First-principles data

* Cu2PSe4 in I-42m: r2SCAN volume of the conventional unit cell 315.1 Å³, number of atoms in the cell 14
* AlBNP in P-6m2: PBE+D3(BJ) unit cell volume 56.35 Å³, number of formula units Z 1
* hexagonal Mg3Pt2 in P63/mmc: PBEsol conventional cell volume 196.7 Å³, number of atoms in the cell 10, volume per atom 19.67 Å³
* tetragonal ReCrO6 in P4mm: PET-OMAD-S (machine-learned potential) conventional cell volume (Z = 1) 101.2 Å³
* triclinic Mn7Zr5 in P-1: r2SCAN unit cell volume (12 atoms) 211.4 Å³
* Ta2WMoC4 in Amm2: PBEsol cell volume (16 atoms) 172.0 Å³
* orthorhombic V3TiO8 in Immm: PET-OMat-S (machine-learned potential) cell volume 249.6 Å³, number of atoms in the cell 24
* Mg2Cu in Fddd: OFR2 unit-cell volume 833.3 Å³, number of formula units Z 16
* wurtzite MgTe in P63mc: PBEsol unit cell volume 133.3 Å³, number of atoms in the cell 4, volume per atom 33.33 Å³
* hexagonal Ru3YB2 in P6/mmm: BEEF-vdW conventional cell volume 79.90 Å³, number of atoms in the cell 6
* tetragonal Ga5FeU in P4/mmm: PET-OMat-S (machine-learned potential) volume of the unit cell (7 atoms) 121.9 Å³, volume per atom 17.41 Å³
* trigonal TiSi2C3 in P3m1: PBEsol unit-cell volume (12 atoms) 134.6 Å³, volume per atom 11.22 Å³
* TlAuSe in P4/nmm: r2SCAN+rVV10 unit cell volume 145.6 Å³, number of atoms in the cell 6, volume per atom 24.26 Å³
* cubic TiY3N4 in Pm-3m: PBEsol unit-cell volume 104.4 Å³, number of atoms in the cell 8
* monoclinic Ga2AgCuMn4 in Pm: r2SCAN (remark: doubtful: the run may have ended in a false, metastable or unconverged electronic or spin state) volume of the unit cell 101.0 Å³, number of formula units Z 1, volume per atom 12.63 Å³
* hexagonal NiLiN in P-6m2: r2SCAN+rVV10 unit cell volume 37.20 Å³, number of formula units Z 1, volume per atom 12.40 Å³